First-principles data

When AlB2-type yttrium diboride is calculated with DFT (PBE), the unit-cell volume is 36.26 Å³ and the number of atoms in the cell is 3.